First-principles data

HSE06 with spin–orbit coupling run on In₀.₂₅Ga₀.₇₅As₀.₃₇₅P₀.₆₂₅/GaAs heterojunction, pseudomorphic on GaAs(001) finished: conduction band offset ΔEc (positive if lower in In₀.₂₅Ga₀.₇₅As₀.₃₇₅P₀.₆₂₅) = -0.106 eV, valence band offset ΔEv (positive if lower in GaAs) = -0.224 eV, calculated energy gap of In₀.₂₅Ga₀.₇₅As₀.₃₇₅P₀.₆₂₅ = 1.634 eV, calculated energy gap of GaAs = 1.304 eV
HSE06 with spin–orbit coupling run on AlₓGa₁₋ₓN (x = 0.75)/AlₓGa₁₋ₓN (x = 0.9375) heterojunction, pseudomorphic on AlN(0001) finished: conduction band offset ΔEc (positive if lower in Al₀.₇₅Ga₀.₂₅N) = 0.329 eV, calculated energy gap of Al₀.₇₅Ga₀.₂₅N = 5.042 eV, calculated energy gap of Al₀.₉₃₇₅Ga₀.₀₆₂₅N = 5.474 eV